Computed values

Crystal & Space group & System & Theory & γ [mJ/(mol K²)] \\
\hline
Ni3HgAlGa & Pmmm, no. 47 & -1% biaxial strain in the (001) plane & PBEsol+DMFT & 8.034 \\
TiNbAu & P-3m1, no. 164 & - & PBEsol+DMFT & 7.356 \\
Zr4TiGa & P4/mmm, no. 123 & - & PBEsol+DMFT & 17.994 \\
Ba2CuO3 & Immm, no. 71 & +1.2% biaxial strain in the (001) plane & PBEsol+DMFT & 1.938 \\
niobium gallium carbide (Nb2GaC) & R-3m, no. 166 & on the lattice of V2GaC & PBEsol+DMFT & 3.528 \\
Ba2Co3Rh3Pb4 & P6/mmm, no. 191 & 2 + 2 superlattice & PBEsol+DMFT & 102.95 \\
SnNiSb & F-43m, no. 216 & - & PBEsol+DMFT & 4.815 \\
Cu3Au-type PtNi3 & - & - & PBEsol+DMFT & 41.00 \\